{"compound": "Mn2AlO2F3", "space_group": "Cm", "method": "r2SCAN+U", "conventional cell volume (128 atoms) [Å³]": 1517, "volume per atom [Å³]": 11.85}
{"compound": "Mg2Rh2PdSn4", "space_group": "I-4m2", "method": "r2SCAN", "conventional cell volume (18 atoms) [Å³]": 373.0, "volume per atom [Å³]": 20.72}
{"compound": "PbCaF4", "space_group": "I4_1/amd", "method": "MS0", "conventional cell volume (Z = 4) [Å³]": 371.3}
{"compound": "GeSi4C5", "space_group": "R3m", "method": "PBE", "conventional cell volume (hexagonal axes) [Å³]": 324.8, "number of formula units Z": 3}
{"compound": "Ir2BiAsS2", "space_group": "P2_1", "method": "PBEsol", "conventional cell volume [Å³]": 212.5, "number of atoms in the cell": 12}
{"compound": "TaMoN", "space_group": "R3m", "method": "LDA", "conventional cell volume (hexagonal axes) [Å³]": 110.5, "number of atoms in the cell": 9, "volume per atom [Å³]": 12.27}
{"compound": "Zn3InAlO6", "space_group": "R3m", "method": "SevenNet-0 (machine-learned potential)", "conventional cell volume (hexagonal axes) [Å³]": 407.7, "number of atoms in the cell": 33}
{"compound": "SiGe3N4O2", "space_group": "P1", "method": "SevenNet-0 (machine-learned potential)", "conventional cell volume (10 atoms) [Å³]": 137.2}
{"compound": "Nb5Cu", "space_group": "Cmmm", "method": "PBEsol", "conventional cell volume (12 atoms) [Å³]": 199.0}
{"compound": "Mg2AgAlS4", "space_group": "I-42m", "method": "PBEsol", "conventional cell volume [Å³]": 345.4, "number of atoms in the cell": 16}
{"compound": "C2H5F6N2Bi", "space_group": "P2_1/c", "method": "r2SCAN+D4", "conventional cell volume (64 atoms) [Å³]": 718.8}
{"compound": "NaNiIO6", "space_group": "P312", "method": "r2SCAN", "conventional cell volume (Z = 1) [Å³]": 109.4, "volume per atom [Å³]": 12.16}
{"compound": "Mg2GeSiO6", "space_group": "R3", "method": "r2SCAN", "conventional cell volume (hexagonal axes, 30 atoms) [Å³]": 276.6}
{"compound": "MnVCo6Ga4", "space_group": "C2/m", "method": "r2SCAN+rVV10", "remark": "doubtful", "conventional cell volume [Å³]": 277.6, "number of atoms in the cell": 24}
{"compound": "CaFe7O12", "space_group": "Im-3", "method": "PBEsol", "remark": "not the ground state", "conventional cell volume (Z = 2) [Å³]": 358.3, "volume per atom [Å³]": 8.957}
{"compound": "Sc6GeTe5", "space_group": "C2/m", "method": "r2SCAN", "conventional cell volume [Å³]": 597.6, "number of formula units Z": 2, "volume per atom [Å³]": 24.90}